First-principles data

- pyrite-type PtN2, O(N) center, host decomposition products as atomic reservoirs: r²SCAN with HSE06 band edges formation energy with Fermi level at valence band top (charge 0) 1.34 eV, formation energy with Fermi level at valence band top (charge -1) 3.78 eV